Computed values

compound; space group; system; method; remark; result
cotunnite hafnium oxide; -; Eu at the Hf position; r2SCAN with HSE06 band edges; -; "ZPL (h⁺ capture at q = -2) 3.89 eV; relaxation energy for hole capture in charge state -2 0.58 eV; average phonon energy ⟨ħω⟩ for hole trapping at a defect of charge -2 69 meV; S (Huang–Rhys, lower bound) for h⁺ capture at q = -2 8.5; classical energy barrier for hole capture by multiphonon emission at charge -2 4.73 eV; emission peak energy for radiative hole capture in charge state -2 3.31 eV"
SnWO4 (010) (Pnna) covered by Mg2Sn (111) (Fm-3m); -; -; r2SCAN+rVV10 with HSE06 band edges; -; "VBO (Mg2Sn − SnWO4) 1.64 eV; CBO (Mg2Sn − SnWO4) -0.09 eV"
monoclinic Ga2PdMg2; C2/m, No. 12; -; DFT-r2SCAN; -; "reflectivity at 450 nm 58 %; reflectivity at 550 nm 63 %; reflectivity at 633 nm 69 %; reflectivity at 650 nm 70 %"
orthorhombic CsH2F; Pmmn, No. 59; -; DFT-HSE06; -; "theoretical direct band gap 6.66 eV; theoretical energy gap including spin-orbit interaction 6.63 eV"
BaInP; P3m1; -; DFT-PBEsol; doubtful: two programs disagree under PBEsol; electron effective mass m* 1.26 m0
CaYAgTe2Se; Cmcm; at 300 K; r2SCAN+rVV10; -; "frequency at 50% cumulative lattice thermal conductivity 33 cm-1; frequency at 90% cumulative lattice thermal conductivity 106 cm-1"
Li4ReO5; P-1; -; DFT-r2SCAN; -; magnetization M 0.1 Bohr magnetons per atom
MgCdTeSe; R3m; -; DFT-r2SCAN; -; magnetization M 0.0 Bohr magnetons per atom
chalcopyrite AgInS2; I-42d; -3% biaxial strain in the (001) plane; DFT-PBEsol; -; "strain energy 6.726 meV/atom; mean in-plane stress σ∥ (positive = tensile) -1.492 GPa"
Ba2Zn2Sb2O; P63/mmc; -; r2SCAN+rVV10 and r2SCAN; -; "αe 0.578; electron polaron stabilization energy 16 meV; e⁻ polaron eff. mass 0.31 m0; αh 0.512; E_bind of the hole polaron 14 meV; hole effective mass including the polaron correction 0.35 m0"
SrB2Br8; C2/c; -; r2SCAN+rVV10; -; "2p orbital population per B atom (occupied states) 2.2; 4p orbital population per Br atom (occupied states) 5.3; Br 4p-band center vs. VBM (occupied states) -1.84 eV"
triclinic C11H17N5S2; P-1, No. 2; -; r2SCAN+rVV10; -; "density-of-states mass of conduction electrons 8.3 m0; NC (300 K) 6e+20 per cm³; energy separation to the next conduction band 0.01 eV; hole effective mass 6.9 m0; hole DOS mass mdh 7.8 m0; effective density of states in the valence band at 300 K 5.5e+20 per cm³"